{"compound": "ZrPt₅Zn₄", "space_group": "#123", "method": "DFT (r2SCAN)", "E above hull [meV atom⁻¹]": 75, "cohesive energy (E_coh) [eV/atom]": 4.69, "total density of states (TDOS) at EF [per eV per atom]": 0.39, "Sommerfeld constant without mass enhancement [mJ/(mol K²)]": 9.2, "mass per unit volume [g/cc]": 14.77, "E_form (SOC) [eV/atom]": -0.665}
{"compound": "Au₄InBi", "space_group": "#63", "method": "DFT (r2SCAN)", "E above hull [meV atom⁻¹]": 62, "cohesive energy (E_coh) [eV/atom]": 3.10, "total density of states (TDOS) at EF [per eV per atom]": 0.30, "Sommerfeld constant without mass enhancement [mJ/(mol K²)]": 4.26, "mass per unit volume [g/cc]": 14.57, "E_form (SOC) [eV/atom]": -0.011}